antiferrodistortive strontium titanium oxide by DFT-r2SCAN => conventional cell volume 238.4 Å³, number of atoms in the cell 20
SnSiC3 in R3m by rev-vdW-DF2 => conventional cell volume (hexagonal axes, Z = 6) 359.4 Å³, volume per atom 11.98 Å³
CaMn2O8 in P-3m1 by vdW-DF2 => conventional cell volume (11 atoms) 172.7 Å³
CoPtSi2 in Pmc21 by PET-OMat-S (machine-learned potential) => conventional cell volume 107.6 Å³, number of formula units Z 2
Sn4SSe7 in C2 by SevenNet-l3i5 (machine-learned potential) => conventional cell volume 815.7 Å³, number of atoms in the cell 24
α-titanium by vdW-DF-C09 => conventional cell volume 33.54 Å³, number of atoms in the cell 2
BaSrPd4 in F-43m by DFT-r2SCAN => conventional cell volume 500.4 Å³, number of formula units Z 4, volume per atom 20.85 Å³
Sc2GaAlO6 in R3 by DFT-PBE => conventional cell volume (hexagonal axes) 317.5 Å³, number of atoms in the cell 30, volume per atom 10.58 Å³
RbHgF3 in I4/mcm by DFT-r2SCAN => conventional cell volume (Z = 4) 364.8 Å³, volume per atom 18.24 Å³
Th2Zn17-type SmFeN by DFT-r2SCAN => conventional cell volume (hexagonal axes) 834.2 Å³, number of atoms in the cell 66, volume per atom 12.64 Å³
Rb2NdScSe4 in R3m by r2SCAN+rVV10 => conventional cell volume (hexagonal axes, 24 atoms) 716.9 Å³
NaTaBr6 in C2/m by r2SCAN+D3(BJ) => conventional cell volume (Z = 2) 495.2 Å³
Hf2TiN2 in P2/m by PET-MAD-S 1.6 (machine-learned potential) => conventional cell volume (Z = 2) 130.2 Å³
LaRuPb in P4/nmm by DFT-PBEsol => conventional cell volume 151.3 Å³, number of atoms in the cell 6
Mg5Au3 in Cmmm by PET-MAD-S 1.6 (machine-learned potential) => conventional cell volume 294.0 Å³, number of formula units Z 2, volume per atom 18.37 Å³
In3As2Sb in P2/m by DFT-PBEsol => conventional cell volume 291.7 Å³, number of atoms in the cell 12
VTaP2 in P-3m1 by PET-OMat-S (machine-learned potential) => conventional cell volume (Z = 1) 58.51 Å³, volume per atom 14.63 Å³
epsilon-Ag3Sn by TM => conventional cell volume 145.3 Å³, number of atoms in the cell 8
La3YBi4 in Cmmm by PET-OMat-S (machine-learned potential) => conventional cell volume (Z = 2) 571.0 Å³
CdZnSeS in P3m1 by DFT-PBEsol => conventional cell volume (4 atoms) 93.50 Å³
NaAg7Ta8O24 in Pm by DFT-r2SCAN => conventional cell volume 483.2 Å³, number of atoms in the cell 40, volume per atom 12.08 Å³
Hg7InS6Cl5 in P-1 by DFT-HSE06 => conventional cell volume (38 atoms) 1039 Å³
Pb4CdSTe4 in R3m by DFT (LDA) => conventional cell volume (hexagonal axes) 878.6 Å³, number of atoms in the cell 30, volume per atom 29.29 Å³
Ta2S5 in Cmmm by vdW-DF => conventional cell volume 361.3 Å³, number of atoms in the cell 14, volume per atom 25.81 Å³